formula, space group, theory, result
ThRuI, "P-3m1, trigonal", r²SCAN+rVV10, unit cell volume 183.8 Å³; number of atoms in the cell 6; volume per atom 30.64 Å³
lithium trifluoroberyllate (LiBeF3), "P21/c, monoclinic", r²SCAN0, unit cell volume 362.4 Å³; number of atoms in the cell 40
CsK2Rb2F5, "C2/m, monoclinic", r²SCAN+SOC, unit cell volume (20 atoms) 437.0 Å³
LaAl12, "I4/mmm, tetragonal", DFT (r2SCAN), unit cell volume 461.2 Å³; number of formula units Z 2; volume per atom 17.74 Å³
Al4As3P, P3m1, GFN1-xTB (tight binding), unit cell volume 172.3 Å³; number of formula units Z 1
MoRe2Te4, "P-1, triclinic", DFT (PBE), unit cell volume (Z = 2) 364.4 Å³
ZrSi2, Cmcm, rev-vdW-DF2, unit cell volume 202.3 Å³; number of atoms in the cell 12
CuAuSe, "P21/m, monoclinic", r²SCAN+rVV10, unit cell volume 1345 Å³; number of atoms in the cell 72
Zr2Co, "I4/mcm, tetragonal", revPBE, unit cell volume 225.4 Å³; number of atoms in the cell 12
Ga3Si5P2, "Pmm2, orthorhombic", DFT (r2SCAN), unit cell volume (20 atoms) 411.2 Å³; volume per atom 20.56 Å³
Au2GaAl3, "Pmmm, orthorhombic", PET-OMAD-S (machine-learned potential), unit cell volume (6 atoms) 112.2 Å³
Li3Mn2GaO6, "C2/m, monoclinic", PBE+U, unit cell volume (24 atoms) 229.0 Å³